Formula	Space group	Theory	Result
TiIrGe	P$\bar{6}$m2	DFT (LDA)	cell volume V 43.21 Å³; number of formula units Z 1; volume per atom 14.40 Å³
InP$_6$N$_{11}$	Cm	hybrid DFT (HSE06)	unit-cell volume (36 atoms) 391.7 Å³